Computed values

We ran r2SCAN meta-GGA on YScPdCu (space group #216) and found that its minimum scandium–palladium bond distance d_min is 2.93 Å, its minimum yttrium–copper bond distance d_min is 2.93 Å and its minimum yttrium–palladium bond distance d_min is 2.93 Å.